{"compound": "SiTe", "space_group": "Cmc21", "method": "HSE06+SOC", "undoped Seebeck coefficient (a, 600 K) [μV/K]": -596, "undoped Seebeck coefficient (a, 900 K) [μV/K]": -402, "undoped Seebeck coefficient (b, 600 K) [μV/K]": -344, "undoped Seebeck coefficient (b, 900 K) [μV/K]": -216, "undoped Seebeck coefficient (c, 600 K) [μV/K]": -310, "undoped Seebeck coefficient (c, 900 K) [μV/K]": -217}
{"compound": "BaLaAuTe₃", "space_group": "Cmcm", "method": "HSE06+SOC", "undoped Seebeck coefficient (600 K) [μV/K]": 152, "undoped Seebeck coefficient (900 K) [μV/K]": 54}